| compound | space group | theory | result |
|---|---|---|---|
| Sn2Ni9S2 | I-4m2 | DFT (r2SCAN) | unscreened plasma energy of free electrons 3.09 eV; least unscreened plasma energy over polarisations 1.92 eV; lowest plasmon 17.58 eV; plasmonic quality −ε1/ε2 at 633 nm 0.70; sunlight absorbed by an opaque piece 37 %; daylight through a 10 nm film 31 % |
| TaNi2Pt5 | Pbam | DFT (r2SCAN) | states at the Fermi level 0.69 per eV per atom |
| Pd5IrSc6 | Cmmm | DFT (r2SCAN) | states at the Fermi level 0.58 per eV per atom |
| InCo2Zr2 | P4/mbm | DFT (r2SCAN) | mean linear thermal expansion at 300 K 9.2 ppm/K; mean linear thermal expansion from 300 to 1000 K 9.7 ppm/K; fully quasi harmonic thermal expansion at 300 K 9.6 ppm/K; electrons part of thermal expansion 0.1 ppm/K; mean Gruneisen parameter at 300 K 1.46; thermal pressure at 300 K 3.4 MPa/K |
| RbNaLa2Br8 | P2/m | r²SCAN+rVV10 | formation energy -2.1 eV/atom |
| Sc2PTe | R-3m | DFT (r2SCAN) | interband ε2 (0.5 eV) 3.5; interband ε2 (0.75 eV) 3.4; interband ε2 (1 eV) 2.4; interband ε2 (1.25 eV) 3.9; interband ε2 (1.5 eV) 6.3; interband ε2 (2 eV) 9.8 |
| rhodium(111) deposited on Hf-terminated strontium hafnate (010) | - | r²SCAN+rVV10 with HSE06 band edges | electron barrier 2.85 eV |
| RaSi7P10 | P1 | DFT (r2SCAN) | field gradient Vzz (Ra) -10.3 ×10²¹ V/m²; field gradient's asymmetry (Ra) 0.76 |